First-principles data

LiO(0001) [P63/mmc] on top of GaF3(01-12) [R-3c]; r2SCAN+rVV10 with HSE06 band edges; VBM of LiO relative to GaF3 6.36 eV; CBM of LiO relative to GaF3 2.96 eV
CsTlBeF4 (space group P21/m, no. 11); r2SCAN; conduction-band effective mass 0.70 m_0
P4/nmm LaOF(001) on P63mc MoN(10-10); r2SCAN+rVV10 (remark: this method missed its lab check); ion-clamped dielectric constant of the film perpendicular to its plane 3.15
β-KBiSe2; r2SCAN+rVV10; nearest-neighbour bond length d(Bi–Se) 2.96 Å; nearest-neighbour bond length d(K–Se) 3.28 Å
TiPtSi (space group F-43m, no. 216), pressurized to 8 GPa; DD-r2SCANH; calculated minimum direct band gap 2.476 eV
La6PdAu2N (space group P21/c, no. 14); r2SCAN; DOS at E_F 0.77 per eV per atom
C16H13ClO2S (space group P-1, no. 2); r2SCAN + SOC; valence-band spin-splitting energy 0.00 meV; valence-band linear Rashba/Dresselhaus spin-splitting coefficient 0.00 eV Å; CB spin splitting 0.00 meV; spin-splitting parameter α of the conduction band 0.00 eV Å
Y3Ru2Ge4 (space group C2/m, no. 12); r2SCAN; imaginary part of the interband dielectric function at 0.5 eV 37; imaginary part of the interband dielectric function at 0.75 eV 42; imaginary part of the interband dielectric function at 1 eV 33; imaginary part of the interband dielectric function at 1.25 eV 26; imaginary part of the interband dielectric function at 1.5 eV 19; imaginary part of the interband dielectric function at 2 eV 16
CsAs2Se3 (space group Pnma, no. 62); r2SCAN+rVV10; hole effective mass along a 0.79 m_0; hole effective mass along the c axis 1.8 m_0; hole effective mass along the b axis 4.2 m_0
Fe3Pt (space group P2/m, no. 10); WC; magnetic moment 2.10 μB/atom; vs expt.: Fe3Pt (Cu3Au (L1_2) type, ordered, Pm-3m): saturation moment per atom = 2.2 μB (extrapolated to 0 K, magnetization)
TlAuCl4 (space group C2/c); r2SCAN+rVV10; energy above the ground-state hull 0.0 meV atom⁻¹; E_coh per atom 2.70 eV/atom; theoretical density 5.56 g cm⁻³; ΔH_f (incl. SOC) -0.772 eV/atom
Tl2Sn2S5 (space group C2/c, no. 15); r2SCAN+rVV10; principal EFG component V_zz at the Tl site -9.60 ×10²¹ V/m²; asymmetry parameter η of the Tl EFG tensor 0.75; principal EFG component V_zz at the Sn site -4.92 ×10²¹ V/m²; asymmetry parameter η of the Sn EFG tensor 0.37
Y4Mn5ZrO15 (space group P1); HSE06; max. abs. magnetic moment per Mn atom (within atomic spheres) 4.04 μ_B
C2H5KN3O4PS (space group P-1, no. 2), neutral carbon vacancy (V_{C}), Wyckoff 2i, x = 0.29, y = 0.5, z = 0.36, carbon-rich growth; r2SCAN+rVV10 (remark: ends as another defect, in which one N atom has moved into the empty site); Δμ_tot 0.0 μ_B
PdSeO3 (space group C2/m, no. 12), palladium vacancy (V_{Pd}), reservoirs: phases into which the host would decompose; r2SCAN+rVV10 with HSE06 band edges; E_f(q = +1, E_F = E_VBM) 3.83 eV; E_f(q = 0, E_F = E_VBM) 3.51 eV; E_f(q = -1, E_F = E_VBM) 3.94 eV; E_f(q = -2, E_F = E_VBM) 4.50 eV
Y2Ga3Ge2 (space group C2/m, no. 12); r2SCAN; stiffness coefficient c11 162 GPa; stiffness coefficient c12 45.1 GPa; stiffness coefficient c13 34.1 GPa; stiffness coefficient c22 131 GPa; stiffness coefficient c23 59.0 GPa; stiffness coefficient c33 127 GPa
Ti3Cr2Si3 (space group C2/m, no. 12); r2SCAN; theoretical density 4.91 g cm⁻³; formation energy ΔE_cp relative to the most competing phases 47 meV atom⁻¹; E_coh per atom 4.95 eV/atom; DOS at E_F 0.63 per eV per atom
CdTe (space group Pnma, no. 62); r2SCAN+rVV10; stiffness coefficient c11 40.5 GPa; stiffness coefficient c12 12.7 GPa; stiffness coefficient c13 0.5 GPa; stiffness coefficient c22 47.0 GPa; stiffness coefficient c23 17.9 GPa; stiffness coefficient c33 25.3 GPa
Sc3Ni2Si4 (space group C2/m, no. 12); r2SCAN; unscreened free-carrier plasma energy ħω_p 3.10 eV; minimum unscreened ħω_p over polarizations 2.19 eV; energy of the lowest plasmon mode 17.12 eV; solar absorptivity of the opaque material 48 %; T_vis of a 10 nm film 26 %; width of the photon-energy range with hyperbolic dispersion 0.00 eV
Na2Ni3F8 (space group C2/m, no. 12); r2SCAN+U; Weiss temperature 13 K
SrBeSbH (space group P3m1, no. 156); r2SCAN; V/N 19.3 Å³/atom
La8NiSn2 (space group C2/m, no. 12); r2SCAN; incompressibility 43 GPa
ordered Rb0.5Li0.5FeBr4 (space group C2/m, no. 12); HSE06; calculated direct gap E_g^dir 2.94 eV
Ge2SiO6 (space group C2/c), interstitial H; r2SCAN with HSE06 band edges; E_ZPL (hole capture, initial charge -1) 4.14 eV; E_rel (h⁺ capture at q = -1) 2.47 eV; luminescence band maximum for radiative capture of a hole by the defect with charge -1 1.66 eV; full width at half maximum of the emission band at 300 K for hole capture at charge -1 0.94 eV
TiVPd2Si4 (space group P4/mmm); N12 (remark: without LO-TO splitting); ω_max(Γ) 346 cm⁻¹
LiCrO3F (space group C2/m, no. 12); HSE06; calculated E_gap 4.25 eV
As4S4 (space group C2/c); r2SCAN+rVV10 shifted to the HSE06 gap; refractive index at 8° from [001] at a wavelength of 589 nm 2.86; RI at 589 nm (almost normal to the bc plane) 2.92; real part of the refractive index for E ∥ b at 589 nm 2.93; vs expt.: As4S4 (realgar, P21/c): refractive index = 2.684 (at 589 nm, biaxial crystal)
Ba2SrO3 (space group Immm, no. 71); r2SCAN; magnetic moment 0.00 μB/atom
V12RhPt3 (space group Pmmm); r2SCAN; DOS at E_F 1.06 per eV per atom
NbPd14Sb (space group P4/mmm, no. 123); r2SCAN; imaginary part of the interband dielectric function at 3 eV 13; imaginary part of the interband dielectric function at 5 eV 5.5
CuSO4 (space group P21/m, no. 11), at a temperature of 300 K; r2SCAN+rVV10; median group velocity of heat-carrying phonons along the direction of lowest thermal conductivity 1.5 km/s; τ_median of heat carriers along the axis of smallest κ 7.3 ps
Sc(TeO3)F (space group Pnna, no. 52), chlorine-on-oxygen substitution (Cl_{O}), Wyckoff 8e, x = 0.05, y = 0.16, z = 0.35; HSE06; transition level ε(0/1+) measured from the VBM 2.92 eV; transition level ε(0/1+) measured down from the CBM 1.67 eV; transition level ε(1-/0) measured from the VBM 2.95 eV; transition level ε(1-/0) measured down from the CBM 1.64 eV